Computed values

1. Ag$_{6}$ScY$_{5}$ (Cmmm, #65): DFT-r2SCAN energy above the hull (EAH) 8 meV atom⁻¹, atomization energy per atom 3.79 eV per atom, DOS(E$_{F}$) 0.63 per eV per atom, bare linear specific-heat coefficient γ$_{b}$ 17.9 mJ/(mol K²), ρ 6.79 g/cc